Crystal, Space group, Functional, Remark, Result
C20H14N2O8, P-1, r²SCAN+D4, -, unit cell volume 416.1 Å³; number of atoms in the cell 44
Ni2CoWSi5, Imm2, SOGGA11, -, unit cell volume 254.7 Å³; number of atoms in the cell 18; volume per atom 14.15 Å³
CoCu2GeTe4, I-42m, GGA-PBEsol, not the ground state, unit cell volume (Z = 2) 403.6 Å³; volume per atom 25.23 Å³
Cu4W3NbTi4, I4mm, GGA-PBEsol, -, unit cell volume (Z = 2) 347.7 Å³
Cu3ZrY2, P-3m1, HSE, -, unit cell volume 119.4 Å³; number of atoms in the cell 6
BSiSbN4, R3, DFT-LDA, -, unit cell volume (hexagonal axes) 307.9 Å³; number of formula units Z 3; volume per atom 14.66 Å³
Nb3Ti3Ge2Si, P-62m, DFT-LDA, -, unit cell volume (9 atoms) 141.0 Å³
K2NaBr3, I4/mmm, TM, -, unit cell volume 383.8 Å³; number of atoms in the cell 12; volume per atom 31.98 Å³
Mg2ScZn, F-43m, PET-OMat-S (machine-learned potential), -, unit cell volume (Z = 4) 318.5 Å³; volume per atom 19.90 Å³
Al3RuPtRh, P4mm, r²SCAN, -, unit cell volume (Z = 1) 81.28 Å³
Ru2VSi, Fm-3m, vdW-DF-cx, -, unit cell volume (Z = 4) 203.7 Å³
MoW2VSi8, Cmmm, PET-OMat-S (machine-learned potential), -, unit cell volume 323.5 Å³; number of atoms in the cell 24
Al2NiRh3, P4/mmm, MACE-MPA-0 (machine-learned potential), -, unit cell volume (6 atoms) 79.85 Å³; volume per atom 13.31 Å³
Cs3RbNa2P2, P3m1, SCAN, -, unit cell volume 298.2 Å³; number of formula units Z 1
ZrBeN2, P3m1, r²SCANh, -, unit cell volume 42.36 Å³; number of atoms in the cell 4
Sc2Se3, Fddd, r²SCAN, -, unit cell volume (Z = 16) 1939 Å³